Calculated properties

MACE-MPA-0 (machine-learned potential) gives Sn (Pm-3m) a unit cell volume (1 atom) of 29.20 Å³.